Simulation summary

MS0 run on PdTl2F3Br (space group #38) finished: unit-cell volume = 317.3 Å³, number of atoms in the cell = 14, volume per atom = 22.67 Å³
r²SCAN+rVV10 run on scandium iridium arsenide (ScIrAs) (space group #129) finished: unit-cell volume = 320.9 Å³, number of formula units Z = 6
SevenNet-l3i5 (machine-learned potential) run on Fe13Ir3 (space group P4/mmm) finished: unit-cell volume (16 atoms) = 189.4 Å³
r²SCAN run on TiTa3Re2C (space group Fd-3m) finished: unit-cell volume (112 atoms) = 1671 Å³
r²SCAN run on calcium platinum germanide (Ca2PtGe3) (space group #8) finished: unit-cell volume (12 atoms) = 245.3 Å³
r²SCAN+rVV10 run on SrSnBi intermetallic (space group #63) finished: unit-cell volume (12 atoms) = 410.6 Å³
HSE06 run on InK4Br4Cl (space group #87) finished: unit-cell volume (20 atoms) = 725.6 Å³, volume per atom = 36.28 Å³
GAM run on TiVAl2 intermetallic (space group #123) finished: unit-cell volume (Z = 1) = 59.67 Å³
PET-OMat-S (machine-learned potential) run on lithium gold antimonide (LiAuSb) (space group #215) finished: unit-cell volume (Z = 4) = 272.6 Å³, volume per atom = 22.72 Å³
GGA-PBEsol run on rhenium boride (Re3B) (space group #63) finished: unit-cell volume = 195.4 Å³, number of atoms in the cell = 16, volume per atom = 12.21 Å³
r²SCAN+rVV10 run on magnesium antimonide (MgSb) (space group #61) finished: unit-cell volume (Z = 8) = 452.0 Å³
r²SCAN run on indium bismuth antimonide (In2BiSb) (space group #11) (remark: doubtful: it relaxed to a cell whose proportions differ from the given one's by over 8%) finished: unit-cell volume = 247.6 Å³, number of atoms in the cell = 8